Computed values

antifluorite magnesium silicide, (111) surface, film 7.3 angstroms in thickness
functional: r²SCAN
CBM depth below vacuum: 2.48 eV